compound, space group, functional, result
monoclinic Hf1 Mo4 N6 Zr1, "C2/m, #12", PET-OMat-S (machine-learned potential), volume of the unit cell 262.5 Å³; number of formula units Z 2
cubic Ga1 Mn1 Pt1 Rh1, "F-43m, #216", r2SCAN meta-GGA, volume of the unit cell 227.1 Å³; number of atoms in the cell 16; volume per atom 14.20 Å³